First-principles data

crystal  space group  system  functional  result
NaBi5Nb4O18  Cm  -  r2SCAN  average QTAIM charge of Na 0.89 e; average QTAIM charge of Bi 1.99 e; average QTAIM charge of Nb 2.85 e; average QTAIM charge of O -1.24 e
hexagonal lanthanum sesquioxide  P-3m1, trigonal  nitrogen substituting for oxygen neighboring aluminum substituting for lanthanum (N_O–Al_La)  PBE0  metastable (2+/+) level relative to the valence band maximum 2.70 eV
NiIr5  P-6m2  -  r2SCAN  electronic DOS in a window of about ±0.2 eV centered on the Fermi energy 1.223 states/eV per atom; direction-averaged ωp 6.954 eV; intraband plasma frequency ωp (E ∥ ab) 7.299 eV; ħω_p,c 6.208 eV; directionally averaged resistivity–mean free path product 5.564 10⁻¹⁶ Ω m²; basal-plane ρλ 5.166 10⁻¹⁶ Ω m²
Pb5S3Se2  R-3m  -1.5% uniaxial strain along [0001]  PBEsol  lowest optical-branch frequency at the BZ center (negative for an imaginary mode) 32.92 cm^-1
Ca2RhSbO6  P21/c, monoclinic  T = 300 K  r2SCAN  median heat-carrier MFP 33 nm; median group velocity vg of the heat carriers 3.6 km/s; κ-weighted median phonon relaxation time 8.4 ps
LaPtSi2  Cmcm  (100) surface  r2SCAN  specific surface energy 1.4 J/m²
In3AsTeSe2  Cm  electrons  HSE06 + spin-orbit coupling  maximum PF/τ at 600 K with a Seebeck coefficient of at least 100 μV/K in magnitude 3.7 ×10¹⁰ W/(m K² s); maximum PF/τ at 900 K with a Seebeck coefficient of at least 100 μV/K in magnitude 7.9 ×10¹⁰ W/(m K² s)
NaErCl4  P2/c, monoclinic  -  r²SCAN+rVV10 and r²SCAN  frequency of the most intense IR-active phonon 267 cm^-1; IR intensity of the most intense mode 191 km/mol; combined IR intensity of all vibrational modes 924 km/mol; max. polar LO freq. 315 cm^-1